First-principles data

When AlGeSe (R-3m) is calculated with r2SCAN+rVV10, the unit cell volume (hexagonal axes, 18 atoms) is 435.8 Å³.
When In2GaP2As (Cm) is calculated with GGA-PBEsol, the conventional cell volume (Z = 2) is 292.3 Å³.
When Hf2Al (I4/mcm) is calculated with DFT-LDA, the unit-cell volume is 228.4 Å³ and the number of formula units Z is 4.
When BiSbSeBr (R-3m) is calculated with r2SCAN+rVV10, the unit cell volume (hexagonal axes, Z = 6) is 779.8 Å³.